Computed values

Cu7 V1 (Fm-3m)
functional: GGA-PBEsol
remark: another spin order may be lower
total moment μ_tot: 2.83 μB per formula unit

Al1 Co7 Mo3 Nb2 (R3m)
functional: GGA-PBEsol
total moment μ_tot: 0.44 μB per formula unit

Cl5 Re2 Se4 (P1)
functional: DFT-LDA
remark: another spin order may be lower
total moment μ_tot: 1.00 μB per formula unit

Ru2Os3AlB4 (Pmmm)
functional: r²SCAN
total moment μ_tot: 0.00 μB per formula unit

Ce1 La2 O10 Ti2 Y1 (Pm)
functional: GGA-PBEsol
remark: the magnetic order is undecided
total moment μ_tot: 1.00 μB per formula unit

Ba12Ag5In (Immm)
functional: r²SCAN
total moment μ_tot: 0.50 μB per formula unit

Zr4TlC3 (R-3m)
functional: r²SCAN
total moment μ_tot: 0.00 μB per formula unit

ScCr2Te4 (C2/m)
functional: rev-vdW-DF2
total moment μ_tot: 6.66 μB per formula unit

Ca1 O6 Pb2 U1 (P21/c)
functional: r²SCAN
total moment μ_tot: 0.00 μB per formula unit

Bi2 Li2 Tl1 (I4mm)
functional: r2SCAN+rVV10
total moment μ_tot: 0.00 μB per formula unit

Ge1 Ni2 Si1 (P21/m)
functional: r²SCAN
total moment μ_tot: 0.00 μB per formula unit

Mo1 O4 Sn1 (I41md)
functional: r²SCAN
total moment μ_tot: 2.00 μB per formula unit

Cu1 La1 Mg1 P2 (P3m1)
functional: r²SCAN
total moment μ_tot: 0.00 μB per formula unit

O4 Sc1 U1 (P21/c)
functional: r2SCAN+U
total moment μ_tot: 0.00 μB per formula unit

calcium fluorosilicate (CaSiF6) (P4/nmm)
functional: r²SCAN
total moment μ_tot: 0.00 μB per formula unit

Mg3Ti9O16 (Pm)
functional: r²SCAN
remark: the magnetic order is undecided
total moment μ_tot: 4.00 μB per formula unit